{"compound": "RbNa2Si17", "space_group": "Fd-3m, #227", "method": "r²SCAN", "real dielectric function ε1(633 nm)": 7.9, "imaginary part of the dielectric constant at a wavelength of 633 nm": 1.2}
{"compound": "Zr2Pt2Se7Te", "space_group": "P3m1, #156", "system": "under uniaxial strain of +1% in the [1-100] direction", "method": "rVV10", "frequency of the lowest Γ-point optical mode (negative values denote imaginary frequencies) [cm⁻¹]": 19.89}